Task: estimate the DFT-PBEsol result for BrC6S2Sc6Ta3 in P-3m1, #164.
Answer: cell volume 242.5 Å³, number of formula units Z 1 and volume per atom 13.47 Å³

Task: estimate the DFT (r2SCAN) result for GeNdO8TaTh in C2, #5.
Answer: volume of the unit cell (Z = 2) 313.9 Å³ and volume per atom 13.08 Å³